Simulation summary

crystal, space group, functional, result
Ti5Sn3O, P63/mcm, r2SCAN, nearest-neighbour Ti–O distance 2.22 Å; first-neighbor distance r(Ti–Ti) 2.70 Å; nearest-neighbour Ti–Sn distance 2.78 Å
BaPd6Si4, P-6m2, r2SCAN, nearest-neighbour Pd–Si distance 2.45 Å; nearest-neighbour Ba–Pd distance 3.23 Å
MgHf3Ru4, P4/mmm, r2SCAN, nearest-neighbour Hf–Ru distance 2.71 Å; nearest-neighbour Mg–Ru distance 2.78 Å
YCuAl, Pnma, r2SCAN, nearest-neighbour Cu–Al distance 2.53 Å; nearest-neighbour Y–Cu distance 2.96 Å
CsRuP2O7, C2, r2SCAN, nearest-neighbour P–O distance 1.51 Å; nearest-neighbour Ru–O distance 2.02 Å; nearest-neighbour Cs–O distance 3.11 Å
PtCuZn2, I4/mmm, r2SCAN, nearest-neighbour Cu–Zn distance 2.65 Å; nearest-neighbour Pt–Zn distance 2.65 Å
YOF, Pbca, r2SCAN, nearest-neighbour Y–O distance 2.24 Å; nearest-neighbour Y–F distance 2.35 Å
RbLiReCl6, P-31c, r2SCAN+rVV10, nearest-neighbour Re–Cl distance 2.36 Å; nearest-neighbour Li–Cl distance 2.53 Å; nearest-neighbour Rb–Cl distance 3.23 Å
Gd3CuSiS7, P63, r2SCAN, nearest-neighbour Si–S distance 2.10 Å; nearest-neighbour Cu–S distance 2.23 Å; nearest-neighbour Gd–S distance 2.79 Å
BaSrSn6, P-6m2, r2SCAN, first-neighbor distance r(Sn–Sn) 3.08 Å; nearest-neighbour Ba–Sn distance 3.63 Å; nearest-neighbour Sr–Sn distance 3.63 Å
Zn5In2Te8, I-4m2, r2SCAN+rVV10, nearest-neighbour Zn–Te distance 2.61 Å; nearest-neighbour In–Te distance 2.76 Å
orthorhombic SiS2, -, r2SCAN+rVV10, nearest-neighbour Si–S distance 2.13 Å
FrSrAsO4, P21/m, r2SCAN, nearest-neighbour As–O distance 1.69 Å; nearest-neighbour Sr–O distance 2.51 Å; nearest-neighbour Fr–O distance 3.12 Å
BaMgAlGe2, I-4m2, r2SCAN, nearest-neighbour Al–Ge distance 2.69 Å; nearest-neighbour Mg–Ge distance 2.69 Å; nearest-neighbour Ba–Ge distance 3.48 Å
K2PuCl4F2, C2/m, r2SCAN+rVV10, nearest-neighbour Pu–F distance 2.09 Å; nearest-neighbour Pu–Cl distance 2.63 Å; nearest-neighbour K–F distance 2.69 Å
BaCa2LaTe4, P2/m, r2SCAN+rVV10, nearest-neighbour Ca–Te distance 3.14 Å; nearest-neighbour La–Te distance 3.29 Å; nearest-neighbour Ba–Te distance 3.38 Å
Sr2Zr3O8, C2/m, r2SCAN, nearest-neighbour Zr–O distance 2.05 Å; nearest-neighbour Sr–O distance 2.47 Å
D022 HfAl3, -, r2SCAN, first-neighbor distance r(Al–Al) 2.77 Å; nearest-neighbour Hf–Al distance 2.77 Å
MnPt2Au6, C2/m, r2SCAN, nearest-neighbour Pt–Au distance 2.80 Å; nearest-neighbour Mn–Au distance 2.81 Å; first-neighbor distance r(Au–Au) 2.84 Å
Yb2HfH8, Imm2, r2SCAN, nearest-neighbour Hf–H distance 1.92 Å; nearest-neighbour Yb–H distance 2.20 Å
Cs3BaGe2Cl9, P-3m1, r2SCAN+rVV10, nearest-neighbour Ge–Cl distance 2.59 Å; nearest-neighbour Ba–Cl distance 2.96 Å; nearest-neighbour Cs–Cl distance 3.64 Å
Rb3Cu2HgF9, P-3m1, r2SCAN, nearest-neighbour Cu–F distance 2.00 Å; nearest-neighbour Hg–F distance 2.29 Å; nearest-neighbour Rb–F distance 2.93 Å
WMnAl, I4mm, r2SCAN, nearest-neighbour W–Mn distance 2.49 Å; nearest-neighbour Mn–Al distance 2.57 Å
YScZn2, Fm-3m, r2SCAN, nearest-neighbour Sc–Zn distance 2.99 Å; nearest-neighbour Y–Zn distance 2.99 Å